DFT results

- Lu₂AgTl in Fm-3m: GGA-PBEsol unit cell volume (16 atoms) 369.2 Å³
- NaTlCeS₃ in P2₁/m: r2SCAN+rVV10 cell volume V 302.5 Å³, number of formula units Z 2
- In₂PI in R3m: MACE-MPA-0+D3(BJ) (machine-learned potential) volume of the unit cell (hexagonal axes, Z = 3) 396.3 Å³, volume per atom 33.03 Å³
- CaNi₂As₂ in I4/mmm: GGA-PBE conventional cell volume 168.8 Å³, number of formula units Z 2
- ordered Hf₀.₅Zr₀.₂₅Ti₀.₂₅Se₂ in C2/m: PET-OMAD-S+D3(BJ) (machine-learned potential) unit-cell volume (24 atoms) 520.1 Å³
- CePtSi in I4₁md: r²SCAN cell volume (Z = 4) 248.6 Å³, volume per atom 20.72 Å³
- GeSi₇C₈ in R3m: GGA-PBE conventional cell volume (hexagonal axes) 513.8 Å³, number of formula units Z 3
- ordered AgCl₀.₅I₀.₂₅Br₀.₂₅ in I-4: r²SCAN volume of the unit cell (16 atoms) 474.0 Å³, volume per atom 29.63 Å³
- NiGeO₃ in R-3: r²SCAN volume of the conventional unit cell (hexagonal axes, Z = 6) 287.6 Å³
- CdSb₂O₆ in P321: r²SCAN volume of the conventional unit cell (Z = 3) 335.3 Å³
- GeSb₂ in Pnma: r²SCAN unit cell volume (Z = 4) 389.4 Å³, volume per atom 32.45 Å³
- KNO₃ in P6₃mc: r²SCAN cell volume 155.8 Å³, number of atoms in the cell 10
- BTaC2 in P63mc: PET-OMat-S (machine-learned potential) cell volume (8 atoms) 86.22 Å³
- InAl₃AsBi₃ in Amm2: r²SCAN unit cell volume (Z = 2) 499.0 Å³, volume per atom 31.19 Å³
- HfAgZn₂ in F-43m: HSE12 cell volume V (Z = 4) 270.6 Å³, volume per atom 16.91 Å³
- Zr2Co2Cu in P4/mbm: GGA-PBEsol cell volume 149.6 Å³, number of atoms in the cell 10, volume per atom 14.96 Å³
- TiCoPtAl in F-43m: SCAN conventional cell volume 219.3 Å³, number of formula units Z 4
- Mg₂AlGa₃O₈ in R-3m: SevenNet-l3i5 (machine-learned potential) unit cell volume (hexagonal axes) 442.4 Å³, number of formula units Z 3
- Ti₂VPd₃Ge₃ in Amm2: HSE03 (remark: not the ground state; doubtful) unit cell volume 272.7 Å³, number of atoms in the cell 18, volume per atom 15.15 Å³
- Ir₄Ag₃ in I4/mmm: SevenNet-l3i5 (machine-learned potential) conventional cell volume 224.6 Å³, number of formula units Z 2
- PtNiAl₂ in P2₁: GGA-PBE unit cell volume 109.8 Å³, number of formula units Z 2, volume per atom 13.72 Å³
- Zr2ZnAl in P4/mmm: r²SCAN cell volume (Z = 1) 74.96 Å³
- Ga2AlP2As in I-4m2: r²SCAN conventional cell volume (Z = 2) 255.8 Å³
- Sr₃Lu(BO₃)₃ in P1: HSE cell volume V 430.4 Å³, number of atoms in the cell 32
- Nb₂AlW₁₂ in I4/m: GGA-PBEsol unit-cell volume 474.1 Å³, number of formula units Z 2
- SnPtS₂Se₂ in C2/m: PBE+D3(BJ) conventional cell volume 254.9 Å³, number of atoms in the cell 12, volume per atom 21.24 Å³
- delta′-NbN in P63/mmc: HSE unit cell volume 42.51 Å³, number of atoms in the cell 4
- Zn₃PoBr₄ in P1: r2SCAN+rVV10 conventional cell volume (8 atoms) 237.8 Å³
- ScAl₃O₆ in Cm: CHGNet 0.3.0 (machine-learned potential) cell volume V (20 atoms) 211.2 Å³
- spinel Li₂NiGe₃O₈: r2SCAN+U cell volume (56 atoms) 548.8 Å³
- Ag: PET-OMat-S (machine-learned potential) unit cell volume 71.45 Å³, number of atoms in the cell 4
- Li₂TaNbRu₂Ge₂ in P-4m2: r²SCAN unit-cell volume 112.4 Å³, number of formula units Z 1